Crystal; Symmetry; Method; Result
V3Mn4Ga; Pmmm; r2SCAN meta-GGA; volume of the conventional unit cell (8 atoms) 108.6 Å³
LiCeNF₂; Cmcm; r²SCAN+rVV10; "conventional cell volume 246.4 Å³; number of formula units Z 4; volume per atom 12.32 Å³"
AlGeSb; P3̄m1; MACE-MPA-0 (machine-learned potential); conventional cell volume (Z = 2) 169.7 Å³
Janus PtSSe; P3m1; PBE+D3(BJ); "volume of the unit cell 55.13 Å³; number of formula units Z 1"
Mg₂TiZrO₆; R3; DFT (PBEsol); "unit-cell volume (hexagonal axes) 325.1 Å³; number of formula units Z 3"
Li2Ti2Pt2AlGa; P4mm; r2SCAN meta-GGA; "cell volume 120.4 Å³; number of atoms in the cell 8; volume per atom 15.05 Å³"
Y₂Cu₂Te; P6̄m2; DFT (PBEsol); "unit cell volume (5 atoms) 111.9 Å³; volume per atom 22.38 Å³"
Lu₄Sc₄GaAl₇O₂₄; I4₁/a; HSE06 hybrid DFT; unit cell volume (160 atoms) 1736 Å³
Ge₄SnSiN₈; R3m; rVV10; "unit-cell volume (hexagonal axes) 456.5 Å³; number of atoms in the cell 42; volume per atom 10.87 Å³"
Nb₈Co; I4/mmm; MACE-MPA-0 (machine-learned potential); unit cell volume (18 atoms) 311.1 Å³
Hg4TaCl6; C2/m; r²SCAN+rVV10; "unit cell volume 545.6 Å³; number of formula units Z 2"
SrLaCuO4; Cmmm; PET-OMAD-S (machine-learned potential); unit cell volume (Z = 4) 366.0 Å³
ThRu₃C; Pm3̄m; r²SCAN+rVV10; "unit cell volume 73.95 Å³; number of atoms in the cell 5; volume per atom 14.79 Å³"
Ba2SrPbO; P4/mmm; MACE-MPA-0 (machine-learned potential); "unit cell volume 160.7 Å³; number of formula units Z 1"
Hf₂FeN; P6₃/mmc; DFT (PBEsol); "unit cell volume 110.2 Å³; number of formula units Z 2"
SrLa₂HfO₆; R3̄; LAK; unit cell volume (hexagonal axes, Z = 3) 484.1 Å³
Tl4AsBi3; P-43m; OFR2; unit cell volume (8 atoms) 299.9 Å³
Hf₃Co₃Ge₂Si; P6̄; DFT (PBEsol); cell volume (Z = 1) 129.9 Å³
KNbV2O8; Cmcm; r²SCAN+rVV10; "unit cell volume 637.9 Å³; number of formula units Z 4"
RbLi₆(BO₃)₂F; Pnma; r2SCAN meta-GGA; "volume of the unit cell 683.5 Å³; number of formula units Z 4; volume per atom 10.68 Å³"
CdZnTe2; P-4m2; PET-OMAD-S (machine-learned potential); cell volume (4 atoms) 124.1 Å³
NaAlH₄; Cmcm; r2SCAN meta-GGA; volume of the unit cell (24 atoms) 314.6 Å³
Cs₃TcO₄; I4̄2m; MACE-MPA-0+D3(BJ) (machine-learned potential); "unit-cell volume 390.9 Å³; number of formula units Z 2"
Pd₂Ge; P4/nmm; r2SCAN meta-GGA; "unit cell volume (Z = 2) 93.08 Å³; volume per atom 15.51 Å³"
SrSn2Se3; P-3m1; WC; "volume of the conventional unit cell 167.1 Å³; number of formula units Z 1; volume per atom 27.86 Å³"
CaZrO₃; Cmcm; MACE-MPA-0+D3(BJ) (machine-learned potential); conventional cell volume (40 atoms) 532.0 Å³
SiGe; P3m1; DFT-LDA; "cell volume V 253.3 Å³; number of formula units Z 6; volume per atom 21.11 Å³"
CaYAg₂Ge₂; P3̄m1; r2SCAN meta-GGA; volume of the unit cell (6 atoms) 130.4 Å³
MgMnRu₃O₈; P6₃mc; PBE+U; "cell volume 306.3 Å³; number of formula units Z 2; volume per atom 11.78 Å³"
YbCuW₂O₈; P2/c; r²SCAN+U; unit cell volume (24 atoms) 292.3 Å³
YTh; P4/mmm; r2SCAN meta-GGA; "unit cell volume 64.88 Å³; number of atoms in the cell 2"
Ni₆InGaN; I4̄m2; PET-OMat-S (machine-learned potential); "unit cell volume 207.7 Å³; number of formula units Z 2; volume per atom 11.54 Å³"